Formula; Symmetry; Theory; abs. cross section per particle volume (small sphere in water, 400–700 nm) [μm²/μm³]; abs. cross section per particle volume (small sphere in water, 700–1350 nm) [μm²/μm³]
monoclinic SrRhZn3; C2/m; DFT-r2SCAN; 28; 5.8
tetragonal Nb5B2Sb; I4/mcm; DFT-r2SCAN; 13; 4.5
tetragonal ScRh2Sn; P4/mmm; DFT-r2SCAN; 15; 5.7
orthorhombic V3W2Mo; Cmmm; DFT-r2SCAN; 11; 4.3
Zr4AuZn5; C2/m; DFT-r2SCAN; 17; 6.0
hexagonal Ti6Ga2As; P-62m; DFT-r2SCAN; 14; 5.0
Mg2Ni6N; Fm-3m; DFT-r2SCAN; 19; 6.8
TiNi4Rh; P6/mmm; DFT-r2SCAN; 8.7; 2.6
Mg3Au; P-3c1; DFT-r2SCAN; 13; 3.7
tetragonal La2Pd3Ga4Ge; P-4m2; DFT-r2SCAN; 21; 5.3
Fe2Rh3Pd; P4/mmm; DFT-r2SCAN; 11; 3.8
tetragonal SrYIn; I4/mmm; DFT-r2SCAN; 25; 4.7
orthorhombic LaAg2; Cmcm; DFT-r2SCAN; 23; 4.8
hexagonal Hf2TiAl3; P63/mmc; DFT-r2SCAN; 14; 4.5
tetragonal PuAu2Si2; I4/mmm; DFT-r2SCAN; 15; 5.7
orthorhombic MgPtGa2; Cmcm; DFT-r2SCAN; 18; 4.2
tetragonal CrFe2GaC; P4/mmm; DFT-r2SCAN; 13; 5.0
hexagonal Sr2CuAuAs2; P-6m2; DFT-r2SCAN; 11; 2.0
tetragonal MoNi2Si2; P4/mbm; DFT-r2SCAN; 7.4; 4.6
rhombohedral Sc2Co3Pt; R-3m; DFT-r2SCAN; 15; 3.7
orthorhombic ZrAuGe; Pnma; DFT-r2SCAN; 12; 4.7
triclinic Ag4Al5; P-1; DFT-r2SCAN; 9.7; 2.1
hexagonal MgPdGa; P-6m2; DFT-r2SCAN; 18; 4.6
tetragonal BaIn6Bi2; P4/mmm; r2SCAN+rVV10; 10; 2.8